DFT results

rhombohedral MnFe2PtNi12 (space group R-3m) | r²SCAN | conventional cell volume (hexagonal axes, Z = 3): 538.9 Å³
TbMn6Sn6 (space group P6/mmm) | PBE | cell volume V (Z = 1): 231.7 Å³
CdIn2SnAs4 (space group I-42m) | PET-OMat-S (machine-learned potential) | cell volume V: 474.2 Å³ | number of atoms in the cell: 16
VNb9 (space group P4/mmm) | r²SCAN | conventional cell volume (10 atoms): 175.4 Å³ | volume per atom: 17.54 Å³